## TaP2 in C2/m, (111) surface
r2SCAN meta-GGA results
WF: 4.85 eV